DFT results

## ScPt2Al (Pmmm)
r2SCAN results
DOS at E_F with SOC: 0.34 per eV per atom
E_coh (SOC): 5.63 eV per atom

## IrV₃Zr₂ (R3̄m)
r2SCAN results
DOS at E_F with SOC: 0.45 per eV per atom
E_coh (SOC): 5.72 eV per atom

## SnZr₅Si₂ (I4/mcm)
r2SCAN results
DOS at E_F with SOC: 0.80 per eV per atom

## AuPt₂Ca₅ (I4/mcm)
r2SCAN results
DOS at E_F with SOC: 0.55 per eV per atom

## V₂HfB₆ (P6/mmm)
r2SCAN results
DOS at E_F with SOC: 0.33 per eV per atom
E_coh (SOC): 6.63 eV per atom

## Hf₆GaN₃ (P2₁/m)
r2SCAN results
DOS at E_F with SOC: 0.43 per eV per atom

## W₂V₃Ti₂ (R3̄m)
r2SCAN results
DOS at E_F with SOC: 0.93 per eV per atom
E_coh (SOC): 5.49 eV per atom

## Ag₅PtLa₆ (Cmmm)
r2SCAN results
DOS at E_F with SOC: 0.77 per eV per atom

## ScPtSi2 (Pnma)
r2SCAN results
DOS at E_F with SOC: 0.37 per eV per atom
E_coh (SOC): 5.51 eV per atom

## Pd3AuSb (C2/c)
r2SCAN results
DOS at E_F with SOC: 0.47 per eV per atom

## Sc₉Te₂ (Cmc2₁)
r2SCAN results
DOS at E_F with SOC: 0.69 per eV per atom

## AlAuCu₂ (Pmmn)
r2SCAN results
DOS at E_F with SOC: 0.27 per eV per atom